DFT results

compound	space group	functional	result
ThCuTlPo3	#63	r2SCAN+rVV10	unit-cell volume 802.8 Å³; number of atoms in the cell 24
K2CsSbO4	#82	r2SCAN+D3(BJ)	volume of the conventional unit cell (Z = 2) 352.2 Å³
HgGa4P4Te	#160	r2SCAN+rVV10	volume of the unit cell (hexagonal axes) 671.0 Å³; number of atoms in the cell 30
ordered Rb0.5K0.5Cl	#225	r2SCAN+rVV10	unit cell volume (16 atoms) 444.8 Å³
KScSn2O6	#38	DFT (PBE)	conventional cell volume (Z = 2) 276.2 Å³; volume per atom 13.81 Å³
AgAl	#11	DFT (PBEsol)	cell volume V (Z = 4) 132.6 Å³; volume per atom 16.58 Å³
RuNiPd4	#38	PET-OMat-S (machine-learned potential)	cell volume V 172.6 Å³; number of atoms in the cell 12; volume per atom 14.39 Å³
LaY4Sc2	#1	r2SCAN meta-GGA	unit-cell volume (14 atoms) 443.9 Å³; volume per atom 31.71 Å³
Pd2Au7	#12	r2SCAN meta-GGA	conventional cell volume (18 atoms) 304.0 Å³; volume per atom 16.89 Å³
BaMg2Sb2	#164	RPBE	volume of the unit cell 170.8 Å³; number of atoms in the cell 5
KMo4O6	#127	DFT (PBEsol)	volume of the unit cell 263.3 Å³; number of atoms in the cell 22; volume per atom 11.97 Å³
ordered GaP0.25As0.75	#38	PET-OMAD-S (machine-learned potential)	unit cell volume 352.4 Å³; number of atoms in the cell 16; volume per atom 22.03 Å³
CdHfO3	#148	r2SCAN meta-GGA	unit cell volume (hexagonal axes) 394.1 Å³; number of formula units Z 6
KLi3Ta4O12	#204	DFT (PBEsol)	cell volume V 440.6 Å³; number of formula units Z 2
Y12AlSn3	#123	MACE-MPA-0 (machine-learned potential)	volume of the unit cell (Z = 1) 457.2 Å³
La2YBi3Te2	#139	r2SCAN meta-GGA	conventional cell volume 529.9 Å³; number of atoms in the cell 16